Simulation summary

Q: What does r2SCAN+U give for Mn3MgCuO8 (C2/m, monoclinic)?
A: The Mg NQCC (absolute value) is 6.97 MHz and the highest Mg NQR frequency is 2.09 MHz.

Task: estimate the DFT (r2SCAN) result for SnNbZr (I4/mmm, tetragonal).
Answer: Nb NQCC (absolute value) 22.6 MHz, highest Nb NQR frequency 3.68 MHz, electric field gradient Vzz at Sn -3.22 ×10²¹ V/m² and η of the EFG at Sn 0.00

Q: What does DFT (r2SCAN) give for CuCoSc3 (Fmmm, orthorhombic)?
A: The Cu NQCC (absolute value) is 6.26 MHz and the highest Cu NQR frequency is 3.51 MHz.

Task: estimate the r2SCAN+rVV10 result for In2ZnPbBr6 (R-3, rhombohedral).
Answer: Br NQCC (absolute value) 149 MHz and highest Br NQR frequency 74.4 MHz

Task: estimate the DFT (r2SCAN) result for Rh3MnLa2Ge4 (P-4m2, tetragonal).
Answer: Mn NQCC (absolute value) 4.03 MHz and highest Mn NQR frequency 1.21 MHz

Q: What does DFT (r2SCAN) give for ordered CaPd2Ge0.5Si1.5 (P-4m2, tetragonal)?
A: The Ge NQCC (absolute value) is 47.6 MHz and the highest Ge NQR frequency is 7.93 MHz.

Q: What does r2SCAN+rVV10 give for La2BiAs (P63/mmc)?
A: The Bi NQCC (absolute value) is 5.26 MHz, the highest Bi NQR frequency is 0.877 MHz, the electric field gradient Vzz at As is -0.23 ×10²¹ V/m², the η of the EFG at As is 0.00, the As NQCC (absolute value) is 1.72 MHz and the highest As NQR frequency is 0.859 MHz.

Q: What does r2SCAN+rVV10 give for Bi2Ag3K2Rb (R-3m, rhombohedral)?
A: The Bi NQCC (absolute value) is 239 MHz and the highest Bi NQR frequency is 39.8 MHz.